Calculated properties

Calculations on mobile electrons in Sr2SnTe2S2 (P2_1/m) with HSE06 with spin–orbit coupling yield a S at carrier concentration 1e+18 cm⁻³ and T = 900 K of -538 μV K⁻¹, a S at carrier concentration 1e+19 cm⁻³ and T = 900 K of -374 μV K⁻¹, a S at carrier concentration 1e+20 cm⁻³ and T = 900 K of -190 μV K⁻¹ and a S at carrier concentration 1e+21 cm⁻³ and T = 900 K of -72 μV K⁻¹.
With HSE06 with spin–orbit coupling, we obtain for holes in cubic PbZrO3 (Pm-3m) a S at carrier concentration 1e+18 cm⁻³ and T = 900 K of 790 μV K⁻¹, a S at carrier concentration 1e+19 cm⁻³ and T = 900 K of 593 μV K⁻¹, a S at carrier concentration 1e+20 cm⁻³ and T = 900 K of 398 μV K⁻¹ and a S at carrier concentration 1e+21 cm⁻³ and T = 900 K of 224 μV K⁻¹.
With r2SCAN with spin–orbit coupling, we obtain for mobile electrons in calcium magnesium silicide (Pnma) (remark: The undoped crystal's own electrons and holes change the coefficient by 10 μV/K or more up to 10¹⁸ per cm³ at 300 K, up to 10²⁰ at 600 K and up to 10²⁰ at 900 K, and the second set's often at heavier doping and lower temperature too. Those values hang on the gap, and on giving electrons and holes the same relaxation time. r2SCAN usually makes a gap too narrow. HSE06 gives these bands a gap of 0.29 eV) a S at carrier concentration 1e+18 cm⁻³ and T = 900 K of -31 μV K⁻¹, a S at carrier concentration 1e+19 cm⁻³ and T = 900 K of -57 μV K⁻¹, a S at carrier concentration 1e+20 cm⁻³ and T = 900 K of -204 μV K⁻¹ and a S at carrier concentration 1e+21 cm⁻³ and T = 900 K of -130 μV K⁻¹.
With HSE06 with spin–orbit coupling, we obtain for mobile electrons in Ag2PdF6 (silver palladium fluoride) (P4_2/mnm) a S at carrier concentration 1e+18 cm⁻³ and T = 900 K of -747 μV K⁻¹, a S at carrier concentration 1e+19 cm⁻³ and T = 900 K of -548 μV K⁻¹, a S at carrier concentration 1e+20 cm⁻³ and T = 900 K of -350 μV K⁻¹ and a S at carrier concentration 1e+21 cm⁻³ and T = 900 K of -158 μV K⁻¹.
Calculations on mobile electrons in BaSrMgAsP (Cmc2_1) with HSE06 with spin–orbit coupling yield a S at carrier concentration 1e+18 cm⁻³ and T = 900 K of -548 μV K⁻¹, a S at carrier concentration 1e+19 cm⁻³ and T = 900 K of -352 μV K⁻¹, a S at carrier concentration 1e+20 cm⁻³ and T = 900 K of -172 μV K⁻¹ and a S at carrier concentration 1e+21 cm⁻³ and T = 900 K of -81 μV K⁻¹.
With r2SCAN with spin–orbit coupling, we obtain for p-type carriers in GaAlO3 (gallium aluminum oxide) (Pna2_1) (remark: The holes are so heavy that they may hop rather than move in bands, which the calculation assumes) a S at carrier concentration 1e+18 cm⁻³ and T = 900 K of 867 μV K⁻¹, a S at carrier concentration 1e+19 cm⁻³ and T = 900 K of 669 μV K⁻¹, a S at carrier concentration 1e+20 cm⁻³ and T = 900 K of 470 μV K⁻¹ and a S at carrier concentration 1e+21 cm⁻³ and T = 900 K of 272 μV K⁻¹.
Calculations on p-type carriers in BaLa2ZnO5 (barium lanthanum zinc oxide) (I4/mcm) with r2SCAN with spin–orbit coupling yield a S at carrier concentration 1e+18 cm⁻³ and T = 900 K of 754 μV K⁻¹, a S at carrier concentration 1e+19 cm⁻³ and T = 900 K of 556 μV K⁻¹, a S at carrier concentration 1e+20 cm⁻³ and T = 900 K of 360 μV K⁻¹ and a S at carrier concentration 1e+21 cm⁻³ and T = 900 K of 178 μV K⁻¹.
With HSE06 with spin–orbit coupling, we obtain for mobile electrons in Ba3Te2S (P-3m1) a S at carrier concentration 1e+18 cm⁻³ and T = 900 K of -633 μV K⁻¹, a S at carrier concentration 1e+19 cm⁻³ and T = 900 K of -436 μV K⁻¹, a S at carrier concentration 1e+20 cm⁻³ and T = 900 K of -242 μV K⁻¹ and a S at carrier concentration 1e+21 cm⁻³ and T = 900 K of -80 μV K⁻¹.
With HSE06 with spin–orbit coupling, we obtain for p-type carriers in Bi3SeS3 (P2_1/m) a S at carrier concentration 1e+18 cm⁻³ and T = 900 K of -9 μV K⁻¹, a S at carrier concentration 1e+19 cm⁻³ and T = 900 K of -9 μV K⁻¹, a S at carrier concentration 1e+20 cm⁻³ and T = 900 K of -10 μV K⁻¹ and a S at carrier concentration 1e+21 cm⁻³ and T = 900 K of -20 μV K⁻¹.
With r2SCAN with spin–orbit coupling, we obtain for mobile electrons in CsK2PdF5 (cesium potassium palladium fluoride) (P4/mbm) (remark: The electrons are so heavy that they may hop rather than move in bands, which the calculation assumes) a S at carrier concentration 1e+18 cm⁻³ and T = 900 K of -810 μV K⁻¹, a S at carrier concentration 1e+19 cm⁻³ and T = 900 K of -612 μV K⁻¹, a S at carrier concentration 1e+20 cm⁻³ and T = 900 K of -412 μV K⁻¹ and a S at carrier concentration 1e+21 cm⁻³ and T = 900 K of -207 μV K⁻¹.
With HSE06 with spin–orbit coupling, we obtain for p-type carriers in Sr2MgCrN4 (strontium magnesium chromium nitride) (Pmmn) a S at carrier concentration 1e+18 cm⁻³ and T = 900 K of 803 μV K⁻¹, a S at carrier concentration 1e+19 cm⁻³ and T = 900 K of 604 μV K⁻¹, a S at carrier concentration 1e+20 cm⁻³ and T = 900 K of 407 μV K⁻¹ and a S at carrier concentration 1e+21 cm⁻³ and T = 900 K of 216 μV K⁻¹.
With r2SCAN with spin–orbit coupling, we obtain for electrons in TlIO3 (R3m) a S at carrier concentration 1e+18 cm⁻³ and T = 900 K of -562 μV K⁻¹, a S at carrier concentration 1e+19 cm⁻³ and T = 900 K of -366 μV K⁻¹, a S at carrier concentration 1e+20 cm⁻³ and T = 900 K of -183 μV K⁻¹ and a S at carrier concentration 1e+21 cm⁻³ and T = 900 K of -81 μV K⁻¹.